First-principles data

[SevenNet-0 (machine-learned potential)] ordered Ga0.5Al0.5P (No. 115), +1% (001) biaxial strain: energy relative to the unstrained cell = 1.249 meV/atom, mean in-plane stress, positive in tension = 0.958 GPa
[PET-MAD-S 1.6 (machine-learned potential)] zincite (zinc oxide), +1% (0001) biaxial strain: energy relative to the unstrained cell = 1.628 meV/atom, mean in-plane stress, positive in tension = 2.195 GPa